Calculated properties

## WMo3S4Se2Te2 (#156)
HSE06+D3(BJ) results
volume of the unit cell: 223.6 Å³
number of atoms in the cell: 12

## Ba2Ta2O7 (Fd-3m)
DFT-PBE results
unit cell volume (Z = 8): 1320 Å³

## B1 SrO
DFT-r2SCAN results
unit cell volume (Z = 4): 137.4 Å³

## Zr6CO2 (P-31m)
DFT-r2SCAN results
unit cell volume: 146.3 Å³
number of atoms in the cell: 9

## CsCl-type RuSi (#221)
DFT-PBEsol results
unit cell volume: 24.66 Å³
number of atoms in the cell: 2

## CuSn (#191)
MACE-MPA-0 (machine-learned potential) results
unit cell volume: 119.2 Å³
number of formula units Z: 3

## NaIrSSe (R3m)
PBE0 results
cell volume (hexagonal axes, Z = 3): 275.3 Å³
volume per atom: 22.94 Å³

## YFeCo3B (P6/mmm)
DFT-r2SCAN results
unit cell volume (12 atoms): 151.0 Å³

## rutile MoO2 (P42/mnm)
PET-OMat-S (machine-learned potential) results
cell volume (Z = 2): 71.92 Å³

## Ca6N2Te3 (R-3c)
r2SCAN+rVV10 results
unit cell volume (hexagonal axes, 66 atoms): 1622 Å³
volume per atom: 24.57 Å³

## FeCoAs4 (P2/m)
DFT-r2SCAN results
unit cell volume (6 atoms): 91.86 Å³
volume per atom: 15.31 Å³

## CsNa2Bi (#166)
DFT-HSE06 results
unit-cell volume (hexagonal axes, 12 atoms): 489.9 Å³